DFT results

We ran PET-OMat-S (machine-learned potential) on CoCuNdP2 in I-4m2, No. 119 and found that its shear modulus (VRH average) is 65.01 GPa, its polycrystalline Young's modulus (Hill) is 162.9 GPa, its c11 is 229.4 GPa, its c12 is 64.87 GPa, its c13 is 79.00 GPa and its c33 is 122.6 GPa.
When vanadium ditelluride in P-3m1, No. 164 is calculated with DFT-LDA (remark: doubtful: the cell is unstable against strain in DFT), the shear modulus (VRH average) is 25.77 GPa, the polycrystalline Young's modulus (Hill) is 63.46 GPa, the c11 is 100.9 GPa, the c12 is 16.18 GPa, the c13 is 25.22 GPa and the c33 is 42.77 GPa.